DFT (PBE) predicts that ordered Ga₀.₇₅Al₀.₂₅Sb (P3m1, #156) has a conventional cell volume of 240.8 Å³ and a number of atoms in the cell of 8. DFT (PBEsol) predicts that AlFe₂Si (Fm-3m, #225) has a conventional cell volume of 170.8 Å³ and a number of formula units Z of 4. PET-OMat-S+D3(BJ) (machine-learned potential) gives InAl2P2N (Imm2) a conventional cell volume (12 atoms) of 217.7 Å³ and a volume per atom of 18.14 Å³. PW91 predicts that HfBaPCl (R3m, #160) has a conventional cell volume (hexagonal axes, Z = 3) of 305.7 Å³. DFT (PBE) predicts that LaAgPb5 (P4/mmm) has a conventional cell volume of 216.7 Å³ and a number of atoms in the cell of 7. r2SCAN+U predicts that VLa₂O₅ (P2₁/m, #11) has a conventional cell volume (Z = 2) of 246.9 Å³. r2SCAN+rVV10 predicts that Ba₃Ge₂N₂ (P2₁/m, #11) has a conventional cell volume (14 atoms) of 358.1 Å³. HSE06+D3 gives C₈H₄As₂ (P2₁/c, #14) a conventional cell volume (Z = 2) of 451.8 Å³ and a volume per atom of 16.14 Å³.